DFT results

## dimercury difluoride (HgF) [P6_3mc, No. 186]
SevenNet-l3i5 (machine-learned potential) results
remark: doubtful: it includes the strain energy of another functional's geometry
energy relative to the I4/mmm phase: 277.9 meV per atom

## PdCu2Si [I-4m2, No. 119]
RPA@r2SCAN results
energy relative to the I4/mmm phase: -6.99 meV per atom